- Y2Ti2O5S2 (I4/mmm): HSE06 volume of the conventional unit cell 322.7 Å³, number of atoms in the cell 22
- FeMoAs2 (Pmn21, #31): PET-OMat-S (machine-learned potential) unit-cell volume (8 atoms) 124.1 Å³
- VIr2Pt (Ama2, #40): r²SCAN unit cell volume (Z = 4) 224.3 Å³
- HgInPTe (R3m): PET-MAD-S 1.6 (machine-learned potential) unit cell volume (hexagonal axes, 12 atoms) 359.0 Å³
- MnFeCo (I4mm, #107): MACE-MPA-0 (machine-learned potential) conventional cell volume (Z = 2) 67.15 Å³, volume per atom 11.19 Å³
- Au2CdSiS4 (Pmn21, #31): r²SCAN unit cell volume 362.6 Å³, number of atoms in the cell 16
- Ce2SeCl2 (R-3m, #166): r²SCAN+rVV10 cell volume (hexagonal axes) 423.9 Å³, number of formula units Z 3, volume per atom 28.26 Å³
- cesium hexafluororhenate(IV) (P-3m1, #164): CHGNet 0.3.0 (machine-learned potential) unit cell volume 182.5 Å³, number of formula units Z 1
- WCo2GeSi2 (P4mm, #99): HISS cell volume (Z = 1) 70.30 Å³
- HfTa2AlC3 (R3m, #160): PET-OMat-S (machine-learned potential) volume of the conventional unit cell (hexagonal axes, Z = 3) 262.6 Å³
- VHf2TaSi4 (Pmmm): PET-MAD-S 1.6 (machine-learned potential) unit cell volume (Z = 1) 127.2 Å³
- E-phase TiNiSi: CHGNet 0.3.0 (machine-learned potential) cell volume V (Z = 4) 159.1 Å³